Computed values

With r²SCAN+rVV10, we obtain for MoMnNi2 (I4/mmm) (remark: doubtful) a unit cell volume of 96.39 Å³ and a number of atoms in the cell of 8.
Calculations on monoclinic Sc3AsS2Se4 (Cm, #8) with MACE-MPA-0+D3(BJ) (machine-learned potential) yield a unit cell volume of 432.7 Å³ and a number of atoms in the cell of 20.
With r²SCAN, we obtain for Zr6NiSb2 (P-62m) a conventional cell volume of 192.2 Å³ and a number of atoms in the cell of 9.
With MACE-MPA-0 (machine-learned potential), we obtain for rhombohedral ThOsH6 (R-3m, #166) a volume of the unit cell (hexagonal axes) of 209.2 Å³ and a number of atoms in the cell of 24.
With BEEF-vdW, we obtain for RHO-type zeolite SiO2 (Im-3m) a cell volume (144 atoms) of 3374 Å³.
Calculations on trigonal Al4TeSe2S (P3m1, #156) with PBE+D3(BJ) yield a volume of the unit cell of 201.5 Å³ and a number of atoms in the cell of 8.
Calculations on tetragonal Sc3AlN4 (P4/mmm, #123) with GGA-PBE yield a unit cell volume (8 atoms) of 86.82 Å³.
With r²SCAN+SOC, we obtain for trigonal CaMg5P4 (P-3m1, #164) a unit cell volume of 204.9 Å³ and a number of formula units Z of 1.
With PET-MAD-S 1.6 (machine-learned potential), we obtain for orthorhombic Mo2NbW5 (Cmmm, #65) a cell volume (Z = 4) of 516.6 Å³ and a volume per atom of 16.14 Å³.
With r²SCAN+U, we obtain for rhombohedral Ni3Fe6TeO15 (R3c, #161) a unit cell volume (hexagonal axes) of 1540 Å³ and a number of formula units Z of 6.
Calculations on LuCoGa5 (P4/mmm) with PET-OMat-S (machine-learned potential) yield a unit cell volume of 119.2 Å³ and a number of formula units Z of 1.
Calculations on Heusler Au2MnIn with r²SCAN yield a unit cell volume (Z = 4) of 288.2 Å³ and a volume per atom of 18.01 Å³.